Calculated properties

formula	space group	method	remark	lattice thermal conductivity in the c direction at 300 K [W/m-K]
HgCd4Se5	R3m	r2SCAN	doubtful: two programs disagree under PBEsol	1.324